compound; space group; method; result
triclinic Sn4Rb2O7; No. 2; r²SCAN; cell volume (Z = 2) 458.4 Å³
BaSi2O5; Pnma; PBE; "unit cell volume 499.8 Å³; number of formula units Z 4; volume per atom 15.62 Å³"
orthorhombic Hg2CdSe3; No. 36; PBEsol; cell volume V (Z = 4) 686.9 Å³
tetragonal ZnNi3V2; No. 123; PET-OMat-S (machine-learned potential); unit cell volume (Z = 1) 71.52 Å³
Co4B3; C2/c; SevenNet-0 (machine-learned potential); unit cell volume (28 atoms) 232.2 Å³
EuGe2-type barium disilicide; -; HSE03; "unit-cell volume 75.92 Å³; number of formula units Z 1; volume per atom 25.31 Å³"
rhombohedral GeSiCSn; No. 160; rev-vdW-DF2; unit-cell volume (hexagonal axes, Z = 6) 440.5 Å³
cubic CdNi4Y; No. 216; BEEF-vdW; "unit-cell volume 355.2 Å³; number of formula units Z 4"
Ta2NbW2Al4; C2/m; PET-OMAD-S (machine-learned potential); volume of the unit cell (Z = 2) 289.6 Å³
monoclinic In2CuSe3Cl; No. 8; r²SCAN; "unit-cell volume 386.9 Å³; number of atoms in the cell 14"
cubic silver oxide; No. 224; PBE+D3(BJ); "conventional cell volume 107.5 Å³; number of formula units Z 2"
GeYSbS4; I-4m2; RPBE; "conventional cell volume 345.2 Å³; number of atoms in the cell 14"